When BaYPdTe3 in Cmcm, no. 63 is calculated with r2SCAN+rVV10, the unscreened plasma energy of free electrons is 2.00 eV, the least unscreened plasma energy over polarisations is 1.54 eV, the lowest plasmon is 13.47 eV, the sunlight absorbed by an opaque piece is 70 %, the daylight through a 10 nm film is 62 % and the width of hyperbolic range is 0.00 eV. We ran PBEsol on RhCo7 in Fm-3m, no. 225 and found that its net magnetic moment is 1.5 μB/atom. When double perovskite Sr2AlTaO6 in Fm-3m, no. 225 (temperature: 300) is calculated with r²SCAN, the lattice thermal conductivity along c at 300 K by the Boltzmann equation in r2SCAN is 9.44 W/(m K). When the neutral Ga vacancy in LaGa2 in P6/mmm, no. 191 (Ga-rich growth conditions) is calculated with r²SCAN, the unrelaxed formation energy is 2.37 eV. We ran r2SCAN+rVV10 on Ba2Pt4InBi3 in P-4m2, no. 115 and found that its plasma frequency is 3.73 eV, its rms Fermi velocity is 4.75 ×10⁵ m/s, its resistivity times mean free path is 18.5 ×10⁻¹⁶ Ω m², its lowest plasma frequency is 2.15 eV, its highest plasma frequency is 4.30 eV and its resistivity times mean free path along best axis is 14.1 ×10⁻¹⁶ Ω m². When C14H20N2O3 in C2, no. 5 is calculated with r2SCAN+rVV10, the energy above hull is 154 meV/atom, the cohesive energy is 4.67 eV/atom and the density is 1.41 g/cm³. When Ni9AlSi2 in P4/mmm, no. 123 is calculated with r²SCAN, the reflectance (450 nm) is 64 %, the reflectance (550 nm) is 67 %, the reflectance (633 nm) is 68 % and the reflectance (650 nm) is 69 %. We ran r2SCAN+rVV10 on RbCdInCl6 in P312 and found that its electron density of states mass is 0.66 m_e, its effective density of conduction states at 300 K is 1.3e+19 per cm³, its distance to the next conduction band is 1.13 eV, its hole mass is 9.3 m_e, its hole density of states mass is 21 m_e and its effective density of valence states at 300 K is 2.4e+21 per cm³. We ran r²SCAN on Mo2Cr3Fe in R-3m, no. 166 and found that its shear modulus is 83.8 GPa, its Young's modulus is 226 GPa, its Poisson ratio is 0.35, its density is 8.69 g/cm³, its hydrostatic bulk modulus is 247 GPa and its universal anisotropy index is 0.26. When MnTe in Cmc21, no. 36 is calculated with PBEsol+U, the largest spin moment on one atom is 4.534 μB. In the lab, MnTe (NiAs type, P63/mmc) shows an ordered moment of 5 μB (for Mn). We ran r²SCAN on Sr5Ag4Zn in P4/mmm and found that its wavelength (dip in reflectance) is 570 nm and its reflectance (dip in reflectance) is 41 %. When Ge incorporated on the Sb sublattice (site 6 of 8) in ordered In0.75Al0.25Sb in Cm, no. 8 (1/16 substitution) is calculated with r²SCAN, the lattice constant a is 29.90 Å, the lattice constant b is 4.524 Å, the lattice constant c is 7.883 Å, the mean distance from the doped site to its 4 nearest neighbours is 2.609 Å and the change in volume per atom is -1.339 %. When HfMo2 on AlN(0001) is calculated with r2SCAN with HSE06 band edges (remark: this method failed its lab check), the electron barrier is 2.86 eV and the hole barrier is 2.75 eV. We ran PBEsol on In2B2PSb3 in R3m, no. 160 and found that its bulk modulus is 62 GPa. We ran r²SCAN on Ni3CuAl2 in P4/mmm, no. 123 and found that its resistivity times mean free path, ρλ (along c) is 10.72 10⁻¹⁶ Ω m². We ran r²SCAN on the neutral Te vacancy (next to 2 Mn and 4 Sn) in MnSn4Te5 in I4, no. 79 (30-atom cell, chemical potentials of the pure elements) (remark: not the ground state; doubtful: it includes the strain energy of another functional's geometry) and found that its formation energy is 2.1 eV. We ran r2SCAN+rVV10 on C2H12Cl6N6Sn in C2/c, no. 15 and found that its energy above hull is 23 meV/atom, its cohesive energy is 3.74 eV/atom, its density is 2.08 g/cm³ and its formation energy with spin-orbit coupling is -0.645 eV/atom. When ordered Sr0.5Ca0.5MoO4 in I-4, no. 82 is calculated with r²SCAN, the bulk modulus is 79 GPa. We ran r2SCAN+rVV10 on C2H2O4Pb in P212121, no. 19 and found that its field gradient Vzz (Pb) is -4.50 ×10²¹ V/m² and its field gradient's asymmetry (Pb) is 0.91. We ran r²SCAN on TiV2W in P4/mmm, no. 123 and found that its resistivity times mean free path along worst axis is 7.98 ×10⁻¹⁶ Ω m² and its spin polarisation of current is 1 %. We ran HSE06 on the (010) surface of Ni5Si in Cmmm (15.3 Å film) and found that its calculated band gap is 0.0 eV. When Pd9AuSn2 in P4/mmm, no. 123 is calculated with r²SCAN, the field gradient Vzz (Sn) is -2.07 ×10²¹ V/m² and the field gradient's asymmetry (Sn) is 0.00. We ran r²SCAN on a (0 0 1)-oriented surface of GdRu2B2 in Fddd, no. 70 (slab thickness = 9.7 Å) and found that its density of states within about 0.2 eV of the Fermi level is 0.229 states/eV per atom, its spin polarisation near the Fermi level is 5.64 % and its largest spin moment on one atom is 6.813 μB. We ran HSE06 + SOC on p-type carriers in Bi10O12(SeO4)3 in C2, no. 5 (remark: The holes are so heavy that they may hop rather than move in bands, which the calculation assumes) and found that its Seebeck coefficient at 600 K (doping 1e+18 per cm³) is 768 μV/K, its Seebeck coefficient at 600 K (doping 1e+19 per cm³) is 569 μV/K, its Seebeck coefficient at 600 K (doping 1e+20 per cm³) is 371 μV/K and its Seebeck coefficient at 600 K (doping 1e+21 per cm³) is 173 μV/K.